Computed values

With PBEsol, we obtain for MgBePb$_{2}$As$_{4}$ (space group I$\bar{4}$) a mean atomic volume of 25.8 Å^3/atom.